1. amorphous Ti–Al–P alloy (65 at.% Ti, 17 at.% Al and 18 at.% P): DFT (r2SCAN) (remark: a learned potential made the glass) phonon entropy Sph (T = 300 K) 3.08 k_B per atom, vibrational zero-point energy 44.3 meV atom⁻¹
2. a-SiLaPOx (Si:La:P = 50:39:11): r2SCAN+rVV10 (remark: a learned potential made the glass) phonon entropy Sph (T = 300 K) 2.23 k_B per atom, vibrational zero-point energy 86.2 meV atom⁻¹
3. a-In-Zn-Ga-O (cation ratio In:Zn:Ga = 47:30:23): r2SCAN+rVV10 (remark: a learned potential made the glass) phonon entropy Sph (T = 300 K) 2.66 k_B per atom, vibrational zero-point energy 61.6 meV atom⁻¹
4. amorphous silicon magnesium oxide (Mg/(Si+Mg) = 0.15): r2SCAN+rVV10 (remark: a learned potential made the glass) phonon entropy Sph (T = 300 K) 1.73 k_B per atom, vibrational zero-point energy 101 meV atom⁻¹